First-principles data

compound & symmetry & functional & result \\
\hline
SrCoB$_{3}$O$_{7}$ & Cmme, #67 & DFT (r2SCAN) & total spin moment per formula unit 0.00 μB \\
Nb$_{6}$CuTe & Pm$\bar{3}$, #200 & DFT (r2SCAN) & magnetic moment 0.00 μB per formula unit \\